Calculated properties

Calculations on Ca6SeS5 (C2/m) (at 600 K) with DFT-r2SCAN yield a κph of 4.9 W/(m·K), a κ_lat without phonon-isotope scattering of 5.0 W/(m·K), a lattice thermal conductivity κL for 100 nm grains of 3.5 W/(m·K), a lattice contribution to the thermal diffusivity of 2.9 mm²/s, an isochoric volumetric heat capacity of 1.72 MJ/(m³ K) and a heat-capacity-weighted phonon–phonon linewidth in per cent of frequency of 2.0.
With Boltzmann equation in r2SCAN, with Sn's mass set to 178.5, we obtain for HfSnO4 (hafnium tin oxide) (No. 65) (temperature: 300, mass of: Sn, mass: 178.5) a Tr(κph)/3 at T = 300 K from the phonon Boltzmann equation at the r2SCAN level, with one atomic species assigned a different mass of 33.96 W/(m·K), a lattice thermal conductivity along the most conductive direction at 300 K (BTE, r2SCAN, atomic mass of one element changed) of 46.61 W/(m·K), a smallest principal component of the lattice thermal conductivity tensor at 300 K from the Boltzmann transport equation with r²SCAN and a modified mass for one element of 27.55 W/(m·K), a κL,max/κL,min at 300 K (r²SCAN, BTE, mass of one element modified) of 1.69, a κ_lat (avg., isotopically pure, 300 K, r2SCAN-BTE, mass of one element modified) of 35.03 W/(m·K) and an average phonon linewidth-to-frequency ratio at 300 K from the r2SCAN Boltzmann transport equation with the mass of one element modified of 1.04 %.
With DFT-r2SCAN, we obtain for the Mg-Cu-Ag compound Mg5CuAg2 (No. 55) an interband contribution to ε2 at 3 eV of 5.7 and an interband contribution to ε2 at 5 eV of 1.6.
Calculations on Ca2FeAlO5 (Pnma) with r2SCAN+U yield a nearest-neighbour bond length d(Fe–O) of 1.86 Å, a nearest-neighbour bond length d(Al–O) of 1.87 Å and a nearest-neighbour bond length d(Ca–O) of 2.32 Å.
With r2SCAN with HSE06 band edges, we obtain for interstitial H in Mg2SiO4 (Cmc21) (in the growth that favours it most) a formation energy with the Fermi level at midgap of 1.68 eV.
Calculations on the LaOI/InSe vdW heterojunction with HSE06 with r2SCAN's spin-orbit shift yield a calculated bandgap of InSe of 2.39 eV and a calculated bandgap of LaOI of 4.50 eV.
With r2SCAN+rVV10 shifted to the HSE06 gap, we obtain for K2SeI6 (No. 87) a refractive index extrapolated to infinite wavelength of 2.82, a high-frequency dielectric constant ε∞ of 7.97, a refractive index at 589 nm of 4.19, a long-wavelength Δn of 0.201, a birefringence value (Δn) at λ = 589 nm of 0.774 and a photon energy at which the direct absorption coefficient reaches 1 μm⁻¹ of 1.89 eV.
Calculations on Y4CuO7 (yttrium copper oxide) (No. 12) with DFT-r2SCAN yield a shear modulus of 59.1 GPa, an elastic modulus of 156 GPa, a Poisson's ratio of 0.32, a calculated density of 5.71 g/cm³, a bulk modulus of 132 GPa and a universal anisotropy index (5G_V/GR + KV/KR − 6) of 3.8.
Calculations on electrons in the conduction band of InBaGeF (No. 129) with HSE06 with spin–orbit coupling yield a Seebeck coefficient S at T = 900 K and doping concentration 1e+18 cm⁻³ of 14 μV K⁻¹, a Seebeck coefficient S at T = 900 K and doping concentration 1e+19 cm⁻³ of 14 μV K⁻¹ and a Seebeck coefficient S at T = 900 K and doping concentration 1e+20 cm⁻³ of 11 μV K⁻¹.
With Boltzmann equation in r2SCAN, with Sn's mass set to 300, we obtain for SnTiCa2Si2O10 (No. 2) (temperature: 300, mass of: Sn, mass: 300.0) a share of κ_lat due to interband phonon tunnelling at 300 K (r2SCAN, Boltzmann equation, mass substitution on one element) of 19.00 %, a r2SCAN BTE 4ph share of heat-carrying phonon scattering at T = 300 K with mass substitution on one element of 19.0 %, a phonon MFP at 50% κL accumulation at 300 K from the r2SCAN BTE with the atomic mass of one element modified of 22.2 nm, an a-axis lattice thermal conductivity κ_lat at 300 K with mass substitution on one element (r2SCAN, phonon BTE) of 2.58 W/(m·K), a r2SCAN lattice thermal conductivity κ_lat in the b direction at 300 K from the Boltzmann transport equation with one element's mass altered of 2.75 W/(m·K) and a phonon thermal conductivity in the c direction at 300 K from the BTE with r2SCAN force constants and one element assigned a different mass of 2.38 W/(m·K).
With DFT-r2SCAN, we obtain for the Sc-Ir-Co-Ni compound Sc4IrCoNi2 (No. 166) a near-Fermi-level density of states (DOS, window half-width ≈ 0.4 eV) of 0.598 states/eV per atom.
Calculations on Mg7(PO4)2(OH)8 (P21/c) with DFT-r2SCAN yield an elastic stiffness constant C46 of -14.9 GPa.
Calculations on C3H8Cl5N2NaO2Os (No. 2) with DFT-HSE06 yield a calculated band gap of 1.8 eV.
Calculations on VLi4Br6F (No. 8) with r2SCAN+U+rVV10 yield a valence-band separation Ev1 − Ev2 within the VBM spin channel of 0.03 eV.
With DFT-r2SCAN, we obtain for Y2ScZr (Amm2) a calculated density of 4.58 g/cm³.
With DFT-r2SCAN, we obtain for Ta2W2O11 (tantalum tungsten oxide) (No. 5) a spin-orbit-corrected cohesive energy E_coh of 6.66 eV atom⁻¹.
Calculations on RbTlCo2Br8 (rubidium thallium cobalt bromide) (No. 2) with r2SCAN+U+rVV10 shifted to the HSE06 gap yield a calculated onset–gap separation (E_onset − E_gap) of 0.01 eV, a photon energy at which the direct absorption coefficient reaches 10 μm⁻¹ of 1.84 eV, an α at 589 nm (direct transitions only) of 16 per μm and an ideal solar conversion efficiency of a 0.5 micron thick PV cell without phonon-assisted absorption of 27.7 %.
With DFT-r2SCAN, we obtain for BaMg10Al2 (Fmmm) an elastic stiffness constant C11 of 68.0 GPa, an elastic stiffness constant C12 of 24.1 GPa, an elastic stiffness constant C13 of 21.6 GPa, an elastic stiffness constant C22 of 70.3 GPa, an elastic stiffness constant C23 of 23.3 GPa and an elastic stiffness constant C33 of 78.7 GPa.
Calculations on neptunium(IV) chloride (NpCl4) (No. 12) with r2SCAN+rVV10 yield a modulus of the Np atomic spin moment with SO coupling of 2.67 Bohr magnetons and a total spin magnetic moment with spin-orbit coupling of 2.87 μB per formula unit.
With r2SCAN+rVV10, we obtain for the Ba-Sr-Rh-Zn compound BaSrRhZn (No. 160) an elastic stiffness constant C11 of 57.9 GPa, an elastic stiffness constant C12 of 32.9 GPa, an elastic stiffness constant C13 of 8.7 GPa, an elastic stiffness constant C33 of 28.4 GPa, an elastic stiffness constant C44 of 3.7 GPa and an elastic stiffness constant C14 of 1.3 GPa.
Calculations on the Ti-Nb-Ir compound TiNb5Ir2 (No. 115) with DFT-r2SCAN yield a shear modulus of 106 GPa, an elastic modulus of 276 GPa, a Poisson's ratio of 0.30, a calculated density of 11.1 g/cm³, a bulk modulus of 227 GPa and a universal anisotropy index (5G_V/GR + KV/KR − 6) of 0.44.
Calculations on CsErS2 (P63/mmc) with r2SCAN+rVV10 yield an E_f of -2.2 eV atom⁻¹.
With r2SCAN+rVV10 with HSE06 band edges, we obtain for a film of Co(10-11) [P6_3/mmc] on BeSiN2(010) [Pna2_1] (remark: this method failed a lab check: a barrier's change between two metals on one substrate) an n-type SBH of 3.57 eV and a p-type SBH of 2.94 eV.
Calculations on MnFe2Ni (R-3m) with DFT-PBEsol (remark: doubtful; without LO-TO splitting) yield a top zone-centre optical mode of 272 cm-1.
With HLE17, we obtain for AlZnSbSe (No. 160) an electron band mass of 0.16 mₑ.
Calculations on the (001) surface of beta-AuSe (C2/m) (ending in half a plane of Au over Se) with r2SCAN+rVV10 yield an isotropic surface stress f (tensile positive) of 0.0 N/m.
With r2SCAN+rVV10 with HSE06 band edges, we obtain for IrP3(100) [Im-3] grown on BaTe3(001) [P-42_1m] a valence band offset (IrP3 relative to BaTe3) of 1.52 eV and a conduction band offset (IrP3 relative to BaTe3) of 0.833 eV.
Calculations on HfTi3CN3 (No. 123) with OFR2 (remark: doubtful: it includes the strain energy of another functional's geometry) yield an E_f of -1.7 eV atom⁻¹.
With DFT-HSE06, we obtain for Li2BaSiS4 (I-42m) a calculated band gap of 3.7 eV.
With DFT-r2SCAN, we obtain for GePO5H (No. 14) a valence-band separation Ev1 − Ev2 of 0.00 eV.
With DFT-r2SCAN, we obtain for the Sr-Zn-In compound Sr2Zn3In (No. 8) a bulk modulus B of 38 GPa.
With DFT-r2SCAN, we obtain for the Pt-Ag compound Pt4Ag (No. 71) a Js of 0.15 T and an electron spin polarisation at εF of -17 %.